DFT results

crystal, space group, theory, result
Ba4 Hg1 I2 Pt1, "P2/m, No. 10", r2SCAN+rVV10, energy of formation -1.19 eV/atom
Ca1 O7 P2 Pt1, "Imma, No. 74", HSE, calculated band gap 2.01 eV